Simulation summary

r2SCAN predicts that Mg2Ge2As3P in C2 has a maximum polar LO phonon wavenumber of 381 cm⁻¹.
r2SCAN+rVV10 predicts that Tm(OH)2Cl in Pnma has a F_vib(50 K) of 139 meV/atom, a F_vib(100 K) of 138 meV/atom, a F_vib(200 K) of 129 meV/atom, a F_vib(298 K) of 114 meV/atom, a F_vib(600 K) of 37 meV/atom and a F_vib(1000 K) of -114 meV/atom.
r2SCAN predicts that Hf2Au6In in #12 has a CIELAB lightness L* of 78, a CIE a* of 1, a CIE 1976 b* coordinate of 2 and a C*ab of 2.
r2SCAN+rVV10 gives PtBi2Te in R-3m a Fermi-level density of states g(EF) in the presence of SOC of 0.47 per eV per atom.
r2SCAN+DMFT at 600 K, paramagnetic predicts that CuRuO4 in Cmmm (double counting: following, bands: r2scan, kelvin: 600) has a band gap of the paramagnetic state from DMFT of 0.0 eV, a DMFT mass enhancement of 1.33, a Sommerfeld coefficient γ per formula unit from DMFT of 6.1 mJ/(mol K²), a largest PM-state long-lived site magnetic moment along one axis calculated with DMFT of 0.17 μB and a largest unscreened (instantaneous) local moment along one axis within DMFT of 1.62 μB.
r2SCAN predicts that AuZnAl in Fddd has an interband contribution to ε2 at 3 eV of 6.2 and an interband contribution to ε2 at 5 eV of 4.2.
HSE06 + SOC predicts that Zr2RuPtSb2 in #122 has an intrinsic charge-carrier density (ni, 900 K) of 1.2e+16 per cm³.
r2SCAN predicts that Sr2Ir2Ga in C2/c has a plasma energy of 2.66 eV, a root-mean-square Fermi velocity of 3.63 ×10⁵ m/s, a product of resistivity and mean free path of 27.7 ×10⁻¹⁶ Ω m², a smallest intraband plasma frequency of 2.24 eV, a maximum Drude plasma frequency of 3.10 eV and a product of bulk resistivity and mean free path (ρ0λ) along the optimal axis of 22.9 ×10⁻¹⁶ Ω m².
r2SCAN gives V4Ni2P3 in Amm2 a modulus of rigidity of 110 GPa and a Young's modulus of 277 GPa.
r2SCAN predicts that ScCu6Al in #200 has a Sc-3d N(EF) per eV per Sc atom of 0.31, a Cu-3d N(EF) per eV per Cu atom of 0.042 and an Al-3p N(EF) per eV per Al atom of 0.21.
PBEsol predicts that ilmenite NiTiO3 in R-3 (at 8 GPa) (remark: doubtful) has an effective mass of electrons of 1.99 m_0.
r2SCAN gives SrPt3Rh4O12 in #204 an interband contribution to ε2 at 3 eV of 7.8 and an interband contribution to ε2 at 5 eV of 5.6.